## Li3Au (Fm-3m)
r2SCAN meta-GGA results
elastic shear modulus: 10.1 GPa
E-modulus: 27.8 GPa
Poisson's ratio: 0.37
crystallographic density D_x: 5.91 g/cm^3
modulus of hydrostatic compression: 36.5 GPa
universal anisotropy index A^U: 13

## Sc₃SiS₂ (P-3m1, #164)
r2SCAN meta-GGA results
elastic shear modulus: 59 GPa
E-modulus: 144 GPa

## Ca₅Au₂Bi (I4/mcm, #140)
r2SCAN meta-GGA results
elastic shear modulus: 18.1 GPa
E-modulus: 46.6 GPa
Poisson's ratio: 0.29
crystallographic density D_x: 5.64 g/cm^3
modulus of hydrostatic compression: 36.5 GPa
universal anisotropy index A^U: 0.54

## Y₄Ru₂Pd (R-3m, #166)
r2SCAN meta-GGA results
elastic shear modulus: 30.2 GPa
E-modulus: 81.6 GPa
Poisson's ratio: 0.35
crystallographic density D_x: 6.99 g/cm^3
modulus of hydrostatic compression: 90.0 GPa
universal anisotropy index A^U: 2.0

## Y₂PdSn₄ (Amm2, #38)
r2SCAN meta-GGA results
elastic shear modulus: 31.8 GPa
E-modulus: 83.0 GPa
Poisson's ratio: 0.31
crystallographic density D_x: 7.20 g/cm^3
modulus of hydrostatic compression: 71.5 GPa
universal anisotropy index A^U: 0.49

## Ni₃RuSi₄ (Pm, #6)
r2SCAN meta-GGA results
elastic shear modulus: 108 GPa
E-modulus: 275 GPa
Poisson's ratio: 0.27
crystallographic density D_x: 6.56 g/cm^3
modulus of hydrostatic compression: 193 GPa
universal anisotropy index A^U: 0.61

## ThCoSb (F-43m)
r2SCAN meta-GGA results
elastic shear modulus: 51.2 GPa
E-modulus: 134 GPa
Poisson's ratio: 0.31
crystallographic density D_x: 9.98 g/cm^3
modulus of hydrostatic compression: 117 GPa
universal anisotropy index A^U: 2.1

## Zr₆PtSb₂ (P-62m, #189)
r2SCAN meta-GGA results
elastic shear modulus: 64.2 GPa
E-modulus: 164 GPa
Poisson's ratio: 0.28
crystallographic density D_x: 8.26 g/cm^3
modulus of hydrostatic compression: 125 GPa
universal anisotropy index A^U: 0.19